Simulation summary

r2SCAN predicts that Cu₆Pd₁₂Sb in R3̄, no. 148 has a total spin moment of 0.00 μB/formula unit.
r2SCAN+rVV10 predicts that CaO₆Pb₂W in R3, no. 146 has a total spin moment of 0.00 μB/formula unit.
HSE06 gives MnTe₂ (manganese ditelluride) in Cmce, no. 64 (remark: another spin order may be lower) a total spin moment of 3.14 μB/formula unit.
r2SCAN+U gives AlFeMnO₄ in Imma, no. 74 a total spin moment of 0.00 μB/formula unit.
r2SCAN predicts that MnCo7Pd24 in Pm-3m has a total spin moment of 27.29 μB/formula unit.
r2SCAN+rVV10 gives CdGaON in Pca21 a total spin moment of 0.00 μB/formula unit.
PBEsol gives GeIr₂Mn in Fm3̄m, no. 225 (remark: another spin order may be lower) a total spin moment of 4.95 μB/formula unit.
r2SCAN gives TiAs (titanium monoarsenide) in P6₃/mmc, no. 194 a total spin moment of 0.00 μB/formula unit.